formula & space group & method & result \\
\hline
β-Y$_2$Si$_2$O$_7$ & - & GGA-PBEsol & unit-cell volume (Z = 2) 285.1 Å³ \\
BAl$_2$As$_3$ & P3m1 & PBE+D3(BJ) & conventional cell volume (6 atoms) 118.4 Å³ \\
C16 RhZr$_2$ & - & r2SCAN+rVV10 & volume of the unit cell 235.9 Å³; number of formula units Z 4 \\
CdCuAg & Imma & GGA-PBEsol & unit cell volume (Z = 4) 197.1 Å³ \\